DFT results

crystal  space group  case  theory  result
AlN  -  oxygen–gallium defect pair (O_N–Ga_Al)  PBE0  transition level above valence band (+1/-1) 4.94 eV
AgGaS2  Pna21  S vacancy, site 4a at 0.1 0.14 0.61  DD-RSH-CAM  transition level above valence band (+2/0) 1.28 eV; transition level below conduction band (+2/0) 1.67 eV; transition level above valence band (0/-1) 2.48 eV; transition level below conduction band (0/-1) 0.47 eV; transition level above valence band (-1/-2) 2.83 eV; transition level below conduction band (-1/-2) 0.11 eV